compound  space group  functional  remark  result
Co5Pt  P-62m  r2SCAN meta-GGA  -  volume of the conventional unit cell 69.30 Å³; number of formula units Z 1
tetragonal Mg2Ag2In  P4/mbm  PET-OMat-S (machine-learned potential)  -  volume of the conventional unit cell (Z = 2) 204.2 Å³; volume per atom 20.42 Å³
orthorhombic Mo2RhNi  Pmmm  r2SCAN+rVV10  -  volume of the conventional unit cell 54.54 Å³; number of atoms in the cell 4
La2Pd2Pb  P4/mbm  r2SCAN meta-GGA  -  volume of the conventional unit cell (10 atoms) 253.0 Å³
orthorhombic BT2 (BaTi2O5)  Cmcm  r2SCAN meta-GGA  -  volume of the conventional unit cell 411.2 Å³; number of atoms in the cell 32
monoclinic ScHf2N  P2/m  r2SCAN meta-GGA  -  volume of the conventional unit cell (80 atoms) 1354 Å³; volume per atom 16.92 Å³
monoclinic K3Rb3H4Br2  C2  HISS  -  volume of the conventional unit cell 727.5 Å³; number of formula units Z 2
triclinic Co8Al3Si5  P1  r2SCAN meta-GGA  -  volume of the conventional unit cell (Z = 1) 177.6 Å³
Li2HgO2  I4/mmm  r2SCAN meta-GGA  -  volume of the conventional unit cell 115.9 Å³; number of formula units Z 2
rhombohedral Mg3Zn8Ga  R3m  r2SCAN meta-GGA  -  volume of the conventional unit cell (hexagonal axes) 578.2 Å³; number of atoms in the cell 36
Sc2Ag  I4/mmm  DFT (PBEsol)  -  volume of the conventional unit cell 126.4 Å³; number of formula units Z 2
cubic calcium zirconium oxide  -  SevenNet-l3i5 (machine-learned potential)  -  volume of the conventional unit cell (5 atoms) 72.13 Å³; volume per atom 14.43 Å³
La5CoAu2  Pbam  MACE-MPA-0 (machine-learned potential)  doubtful: it relaxed to a cell whose proportions differ from the given one's by over 8%  volume of the conventional unit cell 471.2 Å³; number of atoms in the cell 16; volume per atom 29.45 Å³
orthorhombic magnesium silicon diphosphide (MgSiP2)  Pna21  DFT-LDA  -  volume of the conventional unit cell (Z = 4) 328.0 Å³
orthorhombic FePb  Cmmm  PET-OMat-S (machine-learned potential)  -  volume of the conventional unit cell (12 atoms) 242.4 Å³
NbMoF6  Fm-3m  PET-OMat-S (machine-learned potential)  -  volume of the conventional unit cell (32 atoms) 588.0 Å³; volume per atom 18.38 Å³
orthorhombic Sc3Mg2ZrSi4  Cmcm  r2SCAN meta-GGA  -  volume of the conventional unit cell 738.8 Å³; number of atoms in the cell 40; volume per atom 18.47 Å³
triclinic MgHg2STe2  P1  r2SCAN meta-GGA  -  volume of the conventional unit cell 187.8 Å³; number of formula units Z 1
cubic K24Mg3AlI32  Fm-3m  r2SCAN+rVV10  -  volume of the conventional unit cell 21290 Å³; number of atoms in the cell 480
monoclinic SrMg3Ga2  C2/m  r2SCAN meta-GGA  -  volume of the conventional unit cell 576.7 Å³; number of atoms in the cell 24; volume per atom 24.03 Å³
CaBe2Sb2  P-3m1  DFT (PBEsol)  -  volume of the conventional unit cell 108.1 Å³; number of atoms in the cell 5; volume per atom 21.63 Å³
trigonal HgZnTe2  P3m1  DFT (PBEsol)  -  volume of the conventional unit cell 125.1 Å³; number of formula units Z 1; volume per atom 31.28 Å³
orthorhombic HgCdTe2  Pbam  r2SCAN+rVV10  -  volume of the conventional unit cell (16 atoms) 543.0 Å³
trigonal Cd2SeTe  P3m1  HSE06 hybrid DFT  -  volume of the conventional unit cell 128.4 Å³; number of atoms in the cell 4
B2AsSb  R3m  SG4  -  volume of the conventional unit cell (hexagonal axes, 24 atoms) 375.4 Å³
rhombohedral BiTaC2  R3m  PBEsol+D3(BJ)+SOC  -  volume of the conventional unit cell (hexagonal axes) 213.0 Å³; number of formula units Z 3; volume per atom 17.75 Å³
monoclinic CsC2N5  C2/c  r2SCAN meta-GGA  -  volume of the conventional unit cell (Z = 4) 554.9 Å³
tetragonal LiLuW2O8  I-4  r2SCAN meta-GGA  -  volume of the conventional unit cell (Z = 2) 285.1 Å³
GdB2C  Pbam  r2SCAN meta-GGA  -  volume of the conventional unit cell 176.6 Å³; number of atoms in the cell 16
tetragonal PrCoMnSi2  I-4m2  SevenNet-0 (machine-learned potential)  -  volume of the conventional unit cell (Z = 2) 163.2 Å³
Ba4FeTaO8  Cmmm  PBE+U  -  volume of the conventional unit cell (28 atoms) 451.4 Å³
monoclinic AuAsSe  P21/m  PET-OMat-S (machine-learned potential)  -  volume of the conventional unit cell 126.7 Å³; number of formula units Z 2